ordered Sn0.5Ge0.25Si0.25 (I-42d, No. 122); DFT (r2SCAN); average self-force constant of Sn 157 N/m; average self-force constant of Ge 155 N/m; average self-force constant of Si 163 N/m
CuGaBrCl3 (P1, No. 1); r²SCAN+rVV10; average self-force constant of Cu 49 N/m; average self-force constant of Ga 216 N/m; average self-force constant of Br 94 N/m; average self-force constant of Cl 97 N/m
Mn2Ge3O8 (C2/m, No. 12); r²SCAN+U; average self-force constant of Mn 139 N/m; average self-force constant of Ge 446 N/m; average self-force constant of O 250 N/m
Sr2GeO4 (I4/mmm, No. 139); DFT (r2SCAN); average self-force constant of Sr 137 N/m; average self-force constant of Ge 385 N/m; average self-force constant of O 177 N/m
Cu4TiS4 (I-42m); DFT (r2SCAN); average self-force constant of Cu 69 N/m; average self-force constant of Ti 300 N/m; average self-force constant of S 158 N/m
barium titanium oxide BaTi2O5 (C2, No. 5); DFT (r2SCAN); average self-force constant of Ba 109 N/m; average self-force constant of Ti 382 N/m; average self-force constant of O 199 N/m
LaAg3(CN)6·3H2O (P63/mcm, No. 193); r²SCAN+rVV10; average self-force constant of Ag 131 N/m; average self-force constant of La 215 N/m; average self-force constant of C 687 N/m; average self-force constant of O 581 N/m; average self-force constant of N 641 N/m; average self-force constant of H 272 N/m
aluminum tungsten oxide AlWO4 (C2/m, No. 12); r²SCAN+U; average self-force constant of Al 287 N/m; average self-force constant of W 645 N/m; average self-force constant of O 284 N/m